DFT results

amorphous silicon magnesium oxynitride (Si0.88Mg0.12O0.595N0.857); r²SCAN (remark: a learned potential made the glass); static dielectric constant: 7.522